formula	space group	method	remark	result
intermetallic Ta3Mo2	No. 69	EAM (force field)	-	unit-cell volume 338.8 Å³; number of formula units Z 4
ZrClI3	P63mc	HSE06+D3	doubtful: two programs disagree under rev-vdW-DF2	unit-cell volume (Z = 2) 493.8 Å³
zincblende ZnS	-	SevenNet-0+D3(BJ) (machine-learned potential)	-	conventional cell volume 156.1 Å³; number of formula units Z 4
sodium iron zinc fluoride Na4Fe3ZnF12	No. 229	PBE+U	-	unit cell volume (40 atoms) 553.6 Å³